First-principles data

| compound | space group | method | remark | magnetic moment [μB/formula unit] |
|---|---|---|---|---|
| GdAu2Mg | Fm-3m | TASK | other calculations of this phase find no net moment | 7.46 |
| tetragonal CoCuF6 | I4/m, No. 87 | r²SCAN+U | - | 2.0 |